- rhombohedral Ba₂SrCu₃As₃ (space group R32): HSE06 (remark: doubtful) calculated energy band gap 0.46 eV
- Ag2CdSnSe2S2 (space group C2): HSE06 calculated energy band gap 1.00 eV
- orthorhombic La₂BiInO₇ (space group Imma): HSE06 calculated energy band gap 2.16 eV
- β-acetonitrile (C2H3N) (space group Cmc21), at 6 GPa: evGW0@PBEsol calculated energy band gap 9.23 eV